Compound, Symmetry, Theory, "Phonon mean free path at 50% cumulative lattice thermal conductivity at 300 K (BTE, r2SCAN+U) [nm]", r2SCAN+U BTE 4ph share of heat-carrying phonon scattering at T = 300 K [%]
GdCu6O8Cl, Fm-3m, r2SCAN+U, 57.1, 7.0